[r2SCAN meta-GGA] Pb3NiEr5 [P63/mcm], (10-10) surface plane, Pb termination above Er: E_surf = 1.0 J/m2
[DFT (PBEsol)] Sn2ZrBaO6 [P4mm]: calculated smallest direct gap = 2.781 eV
[rVV10] C4H5N3O2 [P1], P = 1.5 GPa (remark: doubtful: it relaxed to a cell whose proportions differ from the given one's by over 8%): softest optical mode frequency at q = 0 (negative if unstable) = 99.26 cm-1
[HSE06 hybrid DFT] half-Heusler PtTiGe [F-43m] (remark: doubtful: the result may have an error that comes from the set-up or the analysis): CBM effective mass = 0.82 m_e
[r²SCAN+rVV10 shifted to the HSE06 gap] C8H20Cl3NPd [C2/m]: direct absorption onset at α = 1 μm⁻¹ = 3.71 eV, calculated absorption edge offset above E_g = 0.36 eV, direct absorption onset at α = 10 μm⁻¹ = 4.31 eV, absorption coefficient at 589 nm from direct transitions = 0.00 per μm, η_max of an ideal 0.5 μm thick solar cell (direct transitions only) = 0.4 %
[r2SCAN meta-GGA] V5Si3 [P63/mcm], no spin: mass density = 5.41 g/cm3, cohesive energy E_c = 5.24 eV/atom, total density of states (TDOS) at E_F = 0.838 per eV per atom [experiment: V5Si3 (hexagonal, P63/mcm): density 5.27 g/cm³ (stabilized by carbon, boron or nitrogen)]
[r²SCAN+U] CsPdPuCl6 [P312]: E_VBM − E_VBM(opposite spin) = 0.43 eV, opposite-spin conduction band edge above the CBM = 2.65 eV
[r2SCAN meta-GGA] AlBa2Te3O12 [R-3m]: density of states at the Fermi level = 0.12 per eV per atom
[r2SCAN meta-GGA] InZn5V2 [C222]: atomic volume = 16 A^3/atom
[r2SCAN meta-GGA] Mn4V5P4 [I4/m]: worst-axis resistivity scaling figure of merit ρ_0 × λ = 28.2 ×10⁻¹⁶ Ω m²
[r²SCAN+rVV10] Al2Te5 [I4/m], at a temperature of 600 K: lattice heat conductivity = 1.5 W/m-K, monoisotopic lattice thermal conductivity = 1.5 W/m-K, lattice thermal conductivity at a crystallite size of 100 nm = 1.1 W/m-K, lattice thermal diffusivity = 1.2 mm²/s, ρc_v = 1.28 MJ/(m³ K), anharmonic phonon line width in % of frequency (heat-capacity-weighted average) = 2.5
[r²SCAN+rVV10] a-Sb40Te24S36 (at.%) (remark: a learned potential made the glass; this method failed its lab check; its conductivities tend to be low): 100 K thermal conductivity by the Allen-Feldman (AF) method = 0.156 W/m-K, 150 K thermal conductivity by the Allen-Feldman (AF) method = 0.168 W/m-K, 200 K thermal conductivity by the Allen-Feldman (AF) method = 0.174 W/m-K, 250 K thermal conductivity by the Allen-Feldman (AF) method = 0.177 W/m-K, 400 K thermal conductivity by the Allen-Feldman (AF) method = 0.180 W/m-K, 500 K thermal conductivity by the Allen-Feldman (AF) method = 0.181 W/m-K